formula & symmetry & theory & result \\
\hline
Fe2O3 & P-1, no. 2 & r2SCAN & volume of the unit cell (20 atoms) 216.0 Å³ \\
PtCu2Al3 & Cmmm, no. 65 & PBEsol & volume of the unit cell (Z = 2) 160.9 Å³ \\